[r2SCAN+rVV10] Pm-3m ScPt3(100) on Fm-3m CaS(100), fit 2: shortest distance across = 2.43 Å, interface dipole = 2.06 eV
[r2SCAN+rVV10] Fm-3m Cu(111) on C2/c SnNb2O6(001): shortest distance across = 2.10 Å, interface dipole = 0.0591 eV